Simulation summary

| compound | space group | functional | DOS at the Fermi level [per eV per atom] |
|---|---|---|---|
| Cs2AgHg2Br8 | No. 12 | r2SCAN+rVV10 | 0.17 |
| Ca8N | No. 225 | r²SCAN | 0.73 |
| V2W3Mo2 | C2/m | r²SCAN | 0.46 |
| Ni2O(PO4) | No. 62 | r2SCAN+U | 0.19 |
| VWCr14 | No. 65 | r²SCAN | 0.22 |
| YbNi5 | No. 191 | r²SCAN | 1.52 |
| Y3Ni2RhIn3 | No. 189 | r²SCAN | 0.94 |
| Ir3In2Sn2 | No. 12 | r²SCAN | 0.61 |
| ScCo2P2 | No. 139 | r²SCAN | 0.33 |
| TiGa6 | No. 194 | r²SCAN | 0.38 |
| CaAu4Ge2 | No. 12 | r²SCAN | 0.19 |
| LaRhZn2 | Pmmn | r²SCAN | 0.41 |
| Zn3GaAl | P63mc | r²SCAN | 0.29 |
| CaAg2In3 | No. 71 | r²SCAN | 0.40 |
| YScRu | No. 189 | r²SCAN | 0.24 |
| La4RhGa12 | No. 229 | r²SCAN | 0.37 |